r2SCAN gives MgPtO3 in Cmcm, no. 63 an electrons per atom (filled shells, Pt 5d) of 7.7, a band centre from the valence band top (filled shells, Pt 5d) of -3.80 eV, an electrons per atom (filled shells, O 2p) of 5.0 and a band centre from the valence band top (filled shells, O 2p) of -3.74 eV.

r2SCAN gives NiRh3Pt12 in P4/mmm, no. 123 a volume of 14.8 Å³ per atom.

r²SCAN+rVV10 with HSE06 band edges predicts that Fd-3m ZnGa2O4(100) on P4mm BaTiO3(100) has a valence offset (film less substrate) of -1.74 eV and a conduction offset (film less substrate) of -0.601 eV.

PBEsol predicts that ordered Ru2NiAl0.5In2.5 in I4/mmm, no. 139 has a volume of 15.3 Å³ per atom.

r²SCAN+rVV10 with HSE06 band edges predicts that the hexagonal Ti(0001)/β-ZrMo2O8(20-1) interface (remark: this method failed a lab check: a barrier's change between two metals on one substrate) has an electron barrier of 0.339 eV and a hole barrier of 3.99 eV.

r2SCAN gives TaNbPd in I4mm a field gradient Vzz (Ta) of -6.72 ×10²¹ V/m², a field gradient's asymmetry (Ta) of 0.00, a quadrupole coupling size (Ta) of 515 MHz, a highest NQR line (Ta) of 110 MHz, a field gradient Vzz (Nb) of -4.39 ×10²¹ V/m² and a field gradient's asymmetry (Nb) of 0.00.

r²SCAN+rVV10 with HSE06 band edges predicts that tetragonal SrHCl(001) with a cubic PbS(100) overlayer, lattice match 2 has a valence offset (film less substrate) of 2.73 eV and a conduction offset (film less substrate) of -1.87 eV.

PBEsol gives ordered InP0.25As0.25Sb0.5 in Amm2, no. 38 (at 1 gigapascals) a shear modulus (Hill average) of 22.92 GPa, a Young's modulus (Hill average) of 60.37 GPa, a Poisson's ratio (Hill average) of 0.317, a longitudinal speed of sound in a polycrystal of 3.909 km/s, a transverse speed of sound in a polycrystal of 2.024 km/s and an elastic Debye temperature of 217.1 K.

r²SCAN+rVV10 predicts that Cu3Ga3Te4Se2 in Cc, no. 9 has an electron mass (at 5° from c) of 0.095 m_e, an electron mass (along b) of 0.097 m_e and an electron mass (at 5° from the normal to the bc plane) of 0.098 m_e.

r2SCAN gives Gd6C3Cl5 in C2/m, no. 12 a bulk modulus of 52 GPa.

r²SCAN+rVV10 predicts that CeS2Cl5 in P1, no. 1 has a nearest neighbours (S–S) of 1.91 Å, a nearest neighbours (S–Cl) of 2.09 Å and a nearest neighbours (Ce–Cl) of 2.78 Å.

r²SCAN+rVV10 gives InSnF3 in Cmc21 an electrons per atom (filled shells, Sn 5p) of 0.9, a band centre from the valence band top (filled shells, Sn 5p) of -4.13 eV, an electrons per atom (filled shells, F 2p) of 5.6 and a band centre from the valence band top (filled shells, F 2p) of -4.75 eV.